With rVV10, we obtain for LiZnCl3 (space group Cmc21) an a-axis lattice constant of 3.696 angstrom, a lattice constant b of 19.17 angstrom, a unit-cell parameter c of 6.144 angstrom, a theoretical density of 2.727 g/cm3 and an average distance from each atom to its closest neighbor of 2.317 angstrom. With r2SCAN+U, we obtain for the scandium chromium niobium oxide ScCrNbO$_6$ (space group #163) a 3d orbital population per Sc atom (occupied states) of 1.1, a Sc 3d-band center vs. VBM (occupied states) of -3.42 eV, a 3d orbital population per Cr atom (occupied states) of 3.9, a Cr 3d-band center vs. VBM (occupied states) of -3.16 eV, a 4d orbital population per Nb atom (occupied states) of 2.5 and a Nb 4d-band center vs. VBM (occupied states) of -4.38 eV.